Within r2SCAN+U, orthorhombic chromous chloride (#58) (at 300 K) is found to have a phonon thermal conductivity (κ_ph) of 2.3 W m-1 K-1, a lattice thermal conductivity κ_pure of isotopically pure material of 2.3 W m-1 K-1, a lattice thermal conductivity κ_L for 100 nm grains of 1.9 W m-1 K-1, a phonon thermal diffusivity D_ph of 1.4 mm²/s, a volumetric heat capacity at constant volume of 1.64 MJ/(m³ K) and a heat-capacity-weighted anharmonic linewidth (% of frequency) of 4.1.

Within DFT (r2SCAN), tetragonal Ge4Ir3MnY2 (#115) is found to have a largest sphere-integrated spin magnetisation of 3.60 μ_B.

O_i⁰ in monoclinic PtSTe (#12) (36-atom cell) was studied in rVV10, where its DOS near E_F (about ±0.4 eV) equals 0.279 states/eV per atom.

rhombohedral Cs2F12KMo3 (#166) was studied in hybrid DFT (HSE06), where its calculated band gap equals 3.30 eV.

Within BLYP, rhombohedral F6NaRu (#148) (+1% biaxial strain in the (0001) plane) (remark: doubtful: the cell may not be fully relaxed; without LO-TO splitting) is found to have a highest-frequency Γ mode without LO–TO splitting of 617 1/cm.

Within DFT (r2SCAN), La4CoSn2 (P21/m) is found to have a density of states at the Fermi level with spin-orbit coupling of 0.51 per eV per atom.

Within r2SCAN+rVV10, orthorhombic Mn3Ni5 (#65) is found to have a heat of formation of -0.22 eV/atom.

Within DFT (r2SCAN), monoclinic Pd2Sc3Si4 (#12) is found to have a heat of formation of -0.88 eV/atom.

Within DFT (r2SCAN), rhombohedral Ga4IrLaRh2 (#166) is found to have a Fermi-level DOS projected onto La 5d orbitals (per eV per La atom) of 0.48, a Fermi-level DOS projected onto La 4f orbitals (per eV per La atom) of 0.071, a Fermi-level DOS projected onto Rh 4d orbitals (per eV per Rh atom) of 0.31, a Fermi-level DOS projected onto Ir 5d orbitals (per eV per Ir atom) of 0.28, a Fermi-level DOS projected onto Ga 4s orbitals (per eV per Ga atom) of 0.012 and a Fermi-level DOS projected onto Ga 4p orbitals (per eV per Ga atom) of 0.19.

F-43m InP(100) on Pnnm In4Se3(010) was studied in r2SCAN+rVV10, where its work per unit area to separate the interface into two free surfaces equals 0.387 J/m^2, its shortest interatomic distance across the interface equals 2.70 Å and its interface dipole equals -0.121 eV.

Within DFT (r2SCAN), tetragonal AlGa2LaZn (#119) is found to have a main component V_zz of the EFG tensor at Al of -1.91 ×10²¹ V/m², a η of the EFG at Al of 0.00, an Al quadrupolar coupling constant C_Q (absolute value) of 6.77 MHz and an Al NQR frequency ν_NQR (highest line) of 2.03 MHz.

the tetragonal CoIr8(100) surface (#139) (12.1 Å film) was studied in hybrid DFT (HSE06) (remark: doubtful), where its electron work function equals 4.73 eV.

The V_Ge–Sn_Ge pair in zinc-blende Si0.5Ge0.5 (an ordered alloy) was studied in DFT (r2SCAN) (remark: Sn_Ge–v_Ge(0) can rearrange into a lower defect), where its minimum energy found with respect to the nearest pair for charge 0 and defect–defect distance 5.55 Å equals 0.38 eV.

tetragonal ordered Zn0.2Hg0.8Se0.4Te0.6 (#119) (on the lattice of CdHg4Se2Te3) was studied in DFT-PBEsol, where its elastic stiffness c44 equals 22.51 GPa, its ν (Hill average) equals 0.316, its v_L (polycrystal) equals 2.866 km/s, its S-wave velocity of the polycrystalline material equals 1.487 km/s and its Debye temperature Θ_D from the average sound velocity equals 155.7 K.

Within HSEsol, monoclinic Ag2As2AuK3 (#12) (+2.4% biaxial strain in the (001) plane, other dimensions held) is found to have a calculated band gap of 1.64 eV.

Within DFT (r2SCAN), rhombohedral Al9Pt3Sr (#155) is found to have a Fermi-level DOS projected onto Sr 4d orbitals (per eV per Sr atom) of 0.44, a Fermi-level DOS projected onto Pt 5d orbitals (per eV per Pt atom) of 0.10 and a Fermi-level DOS projected onto Al 3p orbitals (per eV per Al atom) of 0.19.